{"formula": "CsGeI3 (cesium germanium iodide)", "sg": "P4/mbm, no. 127", "xc": "PET-OMat-S (machine-learned potential)", "unit cell volume [Å³]": 433.7, "number of atoms in the cell": 10}